Calculated properties

Calculations on La8CN3 (C2/m) with r2SCAN+rVV10 yield an electrons outside the atoms per formula unit of 0.17.
With r2SCAN+rVV10, we obtain for Sr6PS4 (Cmcm) an electrons outside the atoms per formula unit of 0.30.
With r2SCAN, we obtain for YSc2Mg9 (R-3m) an electrons outside the atoms per formula unit of 8.12.
With r2SCAN, we obtain for Sc2MgHf2 (P-3m1) an electrons outside the atoms per formula unit of 0.11.